{"formula": "KRb3AuICl2", "sg": "Pm", "xc": "TM", "volume of the conventional unit cell (8 atoms) [Å³]": 306.7}